DFT results

Crystal; Symmetry; Method; Result
Sr₂NiPtAl₄; #38; r2SCAN meta-GGA; "mean Bader charge (Sr) 1.33 e; mean Bader charge (Ni) -2.89 e; mean Bader charge (Pt) -3.73 e; mean Bader charge (Al) 0.99 e"
AmHf(BO₃)₂; #167; r2SCAN shifted to the HSE06 gap; "refractive index at 589 nm (across c) 2.03; refractive index at 589 nm (along c) 2.05"